Pd₂Bi (space group Cmc2₁) by r2SCAN meta-GGA => conventional cell volume 456.9 Å³, number of formula units Z 8
V₄O₂H₇F (space group P1) by r2SCAN meta-GGA => conventional cell volume (14 atoms) 138.3 Å³
In₂GaAlAs₄ (space group Cm) by PET-OMAD-S (machine-learned potential) => conventional cell volume 408.0 Å³, number of formula units Z 2
PtAu (space group P4/mmm) by PW91 => conventional cell volume 33.85 Å³, number of atoms in the cell 2
Mo₃GeSi₅ (space group I4mm) by r2SCAN meta-GGA => conventional cell volume 245.8 Å³, number of formula units Z 2, volume per atom 13.66 Å³
CaCu5-type ThNi₅ by r2SCAN meta-GGA => conventional cell volume 82.32 Å³, number of formula units Z 1
NaZnP (space group P-6m2) by DFT (PBEsol) => conventional cell volume 61.15 Å³, number of atoms in the cell 3
half-Heusler ScPdBi (space group F-43m) by DFT (PBEsol) => conventional cell volume 264.7 Å³, number of formula units Z 4, volume per atom 22.06 Å³
PbI2 (space group I41/amd) by r2SCAN+rVV10 => conventional cell volume (12 atoms) 520.9 Å³
In₇As₂P₅ (space group R3m) by r2SCAN meta-GGA => conventional cell volume (hexagonal axes, Z = 3) 1114 Å³
CdPbS₂ (space group R3m) by SCAN+rVV10 => conventional cell volume (hexagonal axes, Z = 6) 699.3 Å³
ZrNiAs₂ (space group I-42d) by r2SCAN meta-GGA => conventional cell volume 277.4 Å³, number of formula units Z 4, volume per atom 17.34 Å³
beta-titanous chloride by r2SCAN+U+rVV10 => conventional cell volume 195.7 Å³, number of atoms in the cell 8
TaIrCo₆ (space group P4/mmm) by SOGGA => conventional cell volume (8 atoms) 90.46 Å³
CsCr₄O₈ (space group I4/m) by r2SCAN+U => conventional cell volume 294.1 Å³, number of formula units Z 2
TiS₂ (titanium disulphide) (space group Pa-3) by HSE06 hybrid DFT => conventional cell volume 212.8 Å³, number of formula units Z 4
Ga4PAs2Sb (space group R3m) by GFN1-xTB (tight binding) => conventional cell volume (hexagonal axes) 595.9 Å³, number of atoms in the cell 24
fcc elemental iron (space group Fm-3m) by r2SCAN+rVV10 (remark: not the ground state; doubtful) => conventional cell volume (4 atoms) 48.01 Å³
V₅Pd (space group P4/mmm) by DFT (PBEsol) => conventional cell volume 79.92 Å³, number of atoms in the cell 6, volume per atom 13.32 Å³
CaCo2P2 (space group I4/mmm) by PET-OMat-S (machine-learned potential) => conventional cell volume (10 atoms) 141.7 Å³
CsHf₂N₃ (space group P-3m1) by mBEEF => conventional cell volume (6 atoms) 90.70 Å³, volume per atom 15.12 Å³
InGaMgO₄ (space group R3m) by revTPSS => conventional cell volume (hexagonal axes) 248.8 Å³, number of formula units Z 3, volume per atom 11.85 Å³
AgZrS₂ (space group R-3m) by r2SCAN meta-GGA => conventional cell volume (hexagonal axes, 12 atoms) 234.5 Å³
CaMoO₄ (calcium molybdenum oxide) (space group P4/nbm) by r2SCAN meta-GGA => conventional cell volume (Z = 2) 153.6 Å³, volume per atom 12.80 Å³
MoO3 (space group Pna21) by r2SCAN+U => conventional cell volume (Z = 20) 1138 Å³
RhIr₂Si₂ (space group P-3m1) by r2SCAN meta-GGA => conventional cell volume (Z = 1) 69.90 Å³
Mo3Ni2N (space group P4132) by r2SCAN meta-GGA => conventional cell volume 288.7 Å³, number of atoms in the cell 24
LiCaN (space group P4₂/mmc) by r2SCAN meta-GGA => conventional cell volume (Z = 2) 91.80 Å³
CaNiRuGe2 (space group I-4m2) by vdW-DF3-opt1 => conventional cell volume (Z = 2) 168.5 Å³
WRuB₄ (space group P-6m2) by r2SCAN meta-GGA => conventional cell volume 55.14 Å³, number of atoms in the cell 6, volume per atom 9.190 Å³
BaTi₂Al₂₀ (space group Fd-3m) by r2SCAN meta-GGA => conventional cell volume (Z = 8) 3209 Å³
Pd₃Sc₂S₆ (space group C2/m) by rev-vdW-DF2 => conventional cell volume 429.4 Å³, number of formula units Z 2